[r2SCAN+rVV10] Al₄Se₃S₂ (No. 12): conventional cell volume = 349.6 Å³, number of formula units Z = 2, volume per atom = 19.42 Å³
[r2SCAN+rVV10] ScOF (No. 59): conventional cell volume (Z = 2) = 68.88 Å³, volume per atom = 11.48 Å³
[HSE06] Mn₂Rb₃Br₇ (No. 139) (remark: not the ground state): conventional cell volume (24 atoms) = 807.3 Å³
[r2SCAN+D3(BJ)] Pt₂TiSSe₅ (No. 8): conventional cell volume = 384.2 Å³, number of formula units Z = 2
[PBEsol] Pb₂MgGe₂S₅ (No. 160): conventional cell volume (hexagonal axes, Z = 3) = 640.5 Å³
[SevenNet-l3i5 (machine-learned potential)] Hf₄C₂SO (No. 12): conventional cell volume (Z = 2) = 219.5 Å³, volume per atom = 13.72 Å³
[CAM-B3LYP+SOC] ThHfCl₈ (No. 119): conventional cell volume (Z = 2) = 516.7 Å³, volume per atom = 25.84 Å³
[r²SCAN] Fe₂Dy₂Te (No. 194): conventional cell volume (10 atoms) = 220.6 Å³, volume per atom = 22.06 Å³